First-principles data

crystal & space group & functional & remark & total magnetic moment [μB per formula unit] \\
\hline
Zr2Zn & I4/mmm & r2SCAN+rVV10 & - & 0.00 \\
OsIrAl3 & Cmcm & revTPSS & - & 0.00 \\
MgAl$_2$S$_4$ & P4$_1$22 & r2SCAN+rVV10 & - & 0.00 \\
EuMnCl4 & Cmcm & PBE & - & 2.00 \\
ThTe$_2$ & Immm & r2SCAN+rVV10 & - & 0.00 \\
KTaN$_2$ & R$\bar{3}$m & r2SCAN+rVV10 & - & 0.00 \\
Cu2Ge5Te4Se8 & I-4 & r²SCAN & - & 0.00 \\
Pt3V4O13 & R3m & r²SCAN & another spin order may be lower & 0.66 \\
Co2Pt3Cu & P4/mmm & r²SCAN & - & 5.15 \\
Fe$_3$NiSi & P2$_1$3 & r²SCAN & - & 8.66 \\
SiNCl & Pca21 & r²SCAN & - & 0.00 \\
TiW$_2$VO$_8$ & Cm & HSE06 & another spin order may be lower & 1.40 \\
KF$_2$ & C2 & r²SCAN & - & 0.00 \\
Sc$_6$Ga$_2$O & P$\bar{3}$m1 & r2SCAN+rVV10 & - & 3.4 \\
2H-VS$_2$ & - & rev-vdW-DF2 & other calculations of this phase find no net moment & 0.73 \\
Hf$_4$N$_5$ & I4/m & LDA & - & 0.00 \\